DFT results

r2SCAN+rVV10 gives NaBiSeS in R3m a hole mass (in the ab plane) of 0.90 m_e and a hole mass (along c) of 1.9 m_e.
r2SCAN with HSE06 band edges predicts that the SiGe (100)–ScNi interface (remark: this method failed its lab check) has an electron barrier of 0.22 eV and a hole barrier of 0.82 eV.
DFT (r2SCAN) predicts that Ca4YPt5 in P4/mmm has a volume of 21.0 Å³ per atom.
DFT (r2SCAN) gives Mg7Zr in P-6m2 a resistivity times mean free path along worst axis of 16.7 ×10⁻¹⁶ Ω m² and a spin polarisation of current of 5 %.